With DFT (PBEsol), we obtain for Hf2GaAl (space group Fm-3m) a volume of the unit cell of 291.1 Å³ and a number of atoms in the cell of 16.
Calculations on BaSr2FeO5 (space group Immm) with r²SCAN+U yield a volume of the conventional unit cell (Z = 2) of 267.8 Å³.
With DFT (PBEsol), we obtain for Hg2Zn2SSe3 (space group R3m) a volume of the conventional unit cell (hexagonal axes) of 590.7 Å³ and a number of atoms in the cell of 24.
With MACE-MPA-0 (machine-learned potential), we obtain for Rb2HgO2 (space group Fmmm) a volume of the conventional unit cell (20 atoms) of 514.1 Å³ and a volume per atom of 25.71 Å³.
Calculations on Gd2Ni8P (space group Amm2) with PBE+U yield a cell volume V (22 atoms) of 308.4 Å³ and a volume per atom of 14.02 Å³.
With DFT-LDA, we obtain for scheelite calcium tungstate a conventional cell volume (Z = 4) of 292.3 Å³.
With r²SCAN+rVV10, we obtain for Ba3Sc8In3S16 (space group R-3m) a unit cell volume (hexagonal axes) of 2154 Å³, a number of formula units Z of 3 and a volume per atom of 23.93 Å³.
With r2SCAN meta-GGA, we obtain for MnAl6Sn2 (space group P-62m) a unit cell volume (9 atoms) of 166.0 Å³ and a volume per atom of 18.45 Å³.
Calculations on GaPO4 (space group C2221) with r2SCAN meta-GGA yield a cell volume V (24 atoms) of 335.0 Å³.
Calculations on Na2PtS2 (space group Cmc2_1) with r²SCANh yield a cell volume V (20 atoms) of 398.6 Å³.
With r²SCAN+U, we obtain for Mg13Cd3Zn2Ni3O21 (space group Cm) a unit-cell volume (84 atoms) of 826.6 Å³.
With DFT (PBE), we obtain for cubic Laves phase YIr2 a volume of the conventional unit cell (Z = 8) of 435.3 Å³.
With PET-OMAD-S (machine-learned potential), we obtain for Ba2Sr2Mg4Si3Ge (space group I4mm) a conventional cell volume of 634.3 Å³ and a number of formula units Z of 2.
Calculations on Hg2ZnTe3 (space group P-3m1) with PET-OMAD-S (machine-learned potential) yield a unit cell volume of 153.5 Å³ and a number of atoms in the cell of 6.
With PET-OMAD-S (machine-learned potential), we obtain for BaNiBr6 (space group R-3m) a unit cell volume (hexagonal axes, Z = 3) of 656.5 Å³.
With r2SCAN meta-GGA, we obtain for CsKNaSb (space group F-43m) a unit-cell volume (16 atoms) of 581.8 Å³ and a volume per atom of 36.36 Å³.
Calculations on Ti2RuCN2 (space group Imm2) with r2SCAN meta-GGA yield a unit cell volume (12 atoms) of 118.5 Å³.
Calculations on Ga4TeSe2S (space group Cm) with HSE06+D3(BJ) yield a cell volume (16 atoms) of 387.4 Å³ and a volume per atom of 24.21 Å³.
Calculations on Mg2TaN2 (space group P-3m1) with r²SCAN+rVV10 yield a unit cell volume (Z = 1) of 62.05 Å³ and a volume per atom of 12.41 Å³.
With r2SCAN meta-GGA, we obtain for VFeCoBe (space group F-43m) a unit cell volume of 160.6 Å³ and a number of formula units Z of 4.
With DFT (PBEsol), we obtain for W2AlGaSe8 (space group Cm) a cell volume of 502.1 Å³ and a number of formula units Z of 2.
With SevenNet-l3i5 (machine-learned potential), we obtain for Co4Rh3Al7 (space group P3m1) a conventional cell volume of 194.5 Å³ and a number of formula units Z of 1.
With DFT (PBEsol), we obtain for ScOs2 (space group P6_3/mmc) a conventional cell volume of 195.2 Å³ and a number of formula units Z of 4.
With r2SCAN meta-GGA, we obtain for Mn3RhIr4 (space group Cmmm) a unit-cell volume (16 atoms) of 219.2 Å³ and a volume per atom of 13.70 Å³.